Simulation summary

crystal; symmetry; case; experimental value; method; remark; result
silver zinc phosphate; P2_1; C dopant on an O site (C_O), 2a position, fractional coordinates 0.33, 0.47, 0.16, equilibrated with the crystal's decomposition phases; -; r²SCAN with HSE06 band edges; -; defect formation energy with EF halfway between the VBM and CBM 7.76 eV
GeBSe4; I4_1/a; -; -; r²SCAN+rVV10; -; formation energy per atom -0.16 eV/atom
KZnAuSe2; Cmme; -; -; r²SCAN+rVV10; -; formation energy per atom -0.78 eV/atom
Mn3O2(BO3); Pbam; -; -; r²SCAN+U; -; "mean-field estimate of the ordering temperature 593 K; Weiss constant θ 18 K"
ZnBeI4; I222; -; -; r²SCAN+rVV10 shifted to the HSE06 gap; -; "photon energy hν at the 1 per micron onset of direct absorption 4.50 eV; computed excess of the optical onset over the energy gap 0.42 eV; photon energy hν at the 10 per micron onset of direct absorption 4.71 eV; direct-transition absorption coefficient α(589 nm) 0.00 per μm; ideal solar conversion efficiency of a 0.5 micron thick PV cell without phonon-assisted absorption 0.0 %"
Y2ScSbO7; Imma; -; -; DFT (r2SCAN); -; "Y phonon band center 161 1/cm; Sc phonon band center 290 1/cm; Sb phonon band center 253 1/cm; O phonon band center 436 1/cm"
Cu2ScO4(211); I4_1/a; terminated by O over ScO; -; DFT (r2SCAN); -; vacuum work function 5.20 eV
SrAg2PbGe; Imm2; -; -; DFT (r2SCAN); -; lowest zone-center optical phonon frequency (negative if imaginary) 56.16 1/cm
Rb2AgF6; I4/mmm; -; -; DFT (r2SCAN); -; "mean atoms-in-molecules (AIM) basin volume for Rb 25.0 Å3; mean atoms-in-molecules (AIM) basin volume for Ag 10.7 Å3; mean atoms-in-molecules (AIM) basin volume for F 16.0 Å3"
C26H36N2O2; P-1; -; -; r²SCAN+rVV10; -; "shear modulus 7.1 GPa; Young's modulus E 17.9 GPa; Poisson's coefficient ν 0.27; density 1.32 g/cm^3; bulk modulus (K) 12.1 GPa; universal elastic anisotropy index 2.9"
cubic pyrochlore cadmium pyroniobate; -; -; density = 6.28 g/cm³ (cubic, 298 K); DFT (r2SCAN); -; "energy above the convex hull 13 meV/atom; cohesive energy of the solid 5.52 eV/atom; density 6.19 g/cm^3"
BaMgAu2; R-3m; -; -; DFT (r2SCAN); -; "mean atoms-in-molecules (AIM) basin volume for Ba 29.0 Å3; mean atoms-in-molecules (AIM) basin volume for Mg 8.3 Å3; mean atoms-in-molecules (AIM) basin volume for Au 35.3 Å3"
K3Tc2O4F3; I4/mmm; -; -; DFT (r2SCAN); -; "density 4.34 g/cm^3; energy above the convex hull of competing phases 99 meV/atom; cohesive energy of the solid 4.62 eV/atom"
CdAlSbTe; Cm; -; -; PET-MAD-S 1.6 (machine-learned potential); -; cell volume per atom 32.1 Å^3/atom
Y2TiPd3Ga4; P-4m2; -; -; DFT (r2SCAN); metallic, and in good metals electrons carry most of the heat; "Pugh's ratio B/G 4.90; speed of sound (longitudinal) 4.40 km/s; speed of sound (transverse waves) 1.76 km/s; average sound velocity 2.00 km/s; Debye characteristic temperature 224 K; glass limit of κ_lat 0.63 W m-1 K-1"
iridium diboride; Pmmn; -; -; r²SCAN+D3(BJ)+SOC; -; density of states within about 0.2 eV of the Fermi energy 0.255 states/eV per atom